DFT results

TiGe2O6 (C2/c); r²SCAN; (∂Eg/∂T)_V at 300 K -1.00 meV/K; electron-phonon zero-point renormalization of the band gap (fixed lattice) -630 meV; constant-volume vibrational band-gap renormalisation at 300 K -814 meV